| compound | symmetry | functional | calculated excess of the least direct gap over the band gap by G0W0, before the exciton [eV] |
|---|---|---|---|
| orthorhombic CaPbO3 | - | G0W0 from r²SCAN | 0.00 |
| Ti2Sn3O10 | Cmm2 | G0W0 from r²SCAN | 0.00 |